Crystal  Symmetry  Functional  net magnetic moment [μB per formula unit]
MnCoNiGe  F-43m, no. 216  revTPSS  5.09
NaAg7Cd4Si4S16  P1  r2SCANh  0.00